{"compound": "RaZn(CO3)F2", "space_group": "P63/m", "method": "r2SCAN shifted to the HSE06 gap", "onset of direct absorption at 1 per μm [eV]": 7.84, "theoretical onset above band gap [eV]": 1.03, "onset of direct absorption at 10 per μm [eV]": 8.48, "direct absorption at 589 nm [per μm]": 0.00, "efficiency of an ideal solar cell 0.5 μm thick by direct absorption [%]": 0.0}
{"compound": "B11 TiAu", "space_group": "P4/nmm, no. 129", "system": "at a temperature of 600 K", "method": "r2SCAN", "median free path (heat carriers) [nm]": 27, "median speed (heat carriers) [km/s]": 2.0, "median lifetime (heat carriers) [ps]": 13}